First-principles data

| formula | space group | system | functional | result |
|---|---|---|---|---|
| Cl1 Eu1 O3 Se1 | #62 | - | DFT (r2SCAN) | density of states N(E) averaged over approximately EF ± 0.4 eV 0.362 states/eV per atom; spin polarization near the Fermi level 78.53 %; largest single-site spin moment (m_max) 6.033 μB |
| Ta2W2S3Se5 | Pm | neutral W vacancy (next to 1 S and 5 Se), 24-atom cell | rVV10 | density of states N(E) averaged over approximately EF ± 0.4 eV 0.542 states/eV per atom |
| Fe1 Pd2 Rh1 | #123 | spins parallel | DFT (r2SCAN) | density of states N(E) averaged over approximately EF ± 0.4 eV 0.728 states/eV per atom; spin polarization near the Fermi level -20.13 %; largest single-site spin moment (m_max) 3.424 μB |
| Au6 Ga2 Sr1 | #12 | - | v2-sregTM | density of states N(E) averaged over approximately EF ± 0.4 eV 0.349 states/eV per atom |
| Pd2Cu7Sn3 | Imm2 | - | hybrid DFT (HSE06) | density of states N(E) averaged over approximately EF ± 0.4 eV 0.245 states/eV per atom |
| Al4 Cu7 Pt1 Ru2 | #38 | - | r²SCAN+SOC | density of states N(E) averaged over approximately EF ± 0.4 eV 0.615 states/eV per atom |
| Ba2Au6Tl5In | Pm | - | r²SCAN+D4 | density of states N(E) averaged over approximately EF ± 0.4 eV 0.375 states/eV per atom |
| Co6 Ge2 Si1 | #189 | Al-on-Ge substitution (Al_Ge), 1 in 6 | r²SCAN+rVV10 | density of states N(E) averaged over approximately EF ± 0.4 eV 0.806 states/eV per atom; spin polarization near the Fermi level -67.07 %; largest single-site spin moment (m_max) 1.431 μB |
| Ir1 Pb1 Sn1 | #123 | 2 + 2 superlattice | DFT (PBEsol) | density of states N(E) averaged over approximately EF ± 0.4 eV 0.451 states/eV per atom |
| Al4 Au3 Ca2 Mg1 | #21 | Ga-on-Al substitution (Ga_Al) (site 1 of 3), 1 in 12 | r²SCAN+SOC | density of states N(E) averaged over approximately EF ± 0.4 eV 0.457 states/eV per atom |
| Bi2 Co1 Y6 | #189 | - | SOGGA11 | density of states N(E) averaged over approximately EF ± 0.4 eV 1.193 states/eV per atom |
| ordered PuAs0.75P0.25 | #221 | - | PBEsol+SOC | density of states N(E) averaged over approximately EF ± 0.4 eV 2.522 states/eV per atom; largest single-site spin moment (m_max) 4.466 μB; magnitude of the largest atomic orbital magnetic moment 2.929 μB; enthalpy of mixing ΔH_mix from the Fm-3m end members PuAs and PuP 13.12 meV per atom |